DFT results

## Zn₂CuCsSe₃ [P4₂/mmc, no. 131]
HSE06 results
formation enthalpy: -0.8 eV atom⁻¹

## Ca3Mg [Pm-3m]
r²SCAN+rVV10 results
formation enthalpy: 0.0 eV atom⁻¹

## SnAg₃Ba [I4mm, no. 107]
r2SCAN results
formation enthalpy: -0.3 eV atom⁻¹

## Zn₂OsC₆N₆ [P3̄1m, no. 162]
r2SCAN results
formation enthalpy: 0.1 eV atom⁻¹

## spinel ZnFe2O4 [Fd-3m]
r²SCAN+U results
formation enthalpy: -1.7 eV atom⁻¹
measured: formation enthalpy = -279.8 kcal/mol (298 K)

## Rh₂GeS₃ [P2₁, no. 4]
PBE results
formation enthalpy: -0.5 eV atom⁻¹

## TcVLiO₅ [P1̄, no. 2]
r²SCAN+U results
formation enthalpy: -2.2 eV atom⁻¹

## Ni₂CaGe₂ [I4/mmm, no. 139]
LDA results
formation enthalpy: -0.6 eV atom⁻¹

## zinc-blende InN
r2SCAN results
formation enthalpy: -0.1 eV atom⁻¹
measured: InN (P63mc): formation enthalpy = -4.2 kcal/mol, or -0.0911 eV/atom (298 K)

## GaCuCl₄ [P4̄2c, no. 112]
r²SCAN+D4 results
formation enthalpy: -1.1 eV atom⁻¹

## InTlRh₂ [Fm3̄m, no. 225]
r2SCAN results
formation enthalpy: -0.2 eV atom⁻¹

## CuAu-ordered InGaP2 [P-4m2]
PBEsol results
formation enthalpy: -0.3 eV atom⁻¹

## Sn₃O₄ [P2₁/c, no. 14]
r²SCAN+rVV10 results
formation enthalpy: -1.6 eV atom⁻¹

## Ge2SiO6 [C2]
r2SCAN results
formation enthalpy: -2.2 eV atom⁻¹

## ThMn2AlGe [I4mm]
r2SCAN results
formation enthalpy: -0.4 eV atom⁻¹

## GdBa₂KTe₄ [I4/mmm, no. 139]
r²SCAN+rVV10 results
formation enthalpy: -1.8 eV atom⁻¹

## KSCN [Cm, no. 8]
r2SCAN results
formation enthalpy: -0.5 eV atom⁻¹
measured: KSCN (Pbcm): formation enthalpy = -200.2 kJ/mol (298 K)

## MgCa₃Li₈F₁₆ [P4/nmm, no. 129]
r2SCAN results
formation enthalpy: -3.6 eV atom⁻¹

## Zn₃F₇ [I4̄m2, no. 119]
r²SCAN+rVV10 results
formation enthalpy: -2.3 eV atom⁻¹

## ScHfRh6Be [F-43m]
r2SCAN results
formation enthalpy: -0.7 eV atom⁻¹

## BiPd₂Y₅ [I4/mcm, no. 140]
r2SCAN results
formation enthalpy: -0.8 eV atom⁻¹

## YCl₃ [Cmcm, no. 63]
r²SCAN+D4 results
formation enthalpy: -2.7 eV atom⁻¹
measured: YCl3 (γ): formation enthalpy = -234.8 kcal/mol (298 K)

## Sc2GaAlN4 [R3m]
PBE results
formation enthalpy: -1.2 eV atom⁻¹

## Sn₂NbScLi₂ [P3̄m1, no. 164]
r2SCAN results
formation enthalpy: -0.4 eV atom⁻¹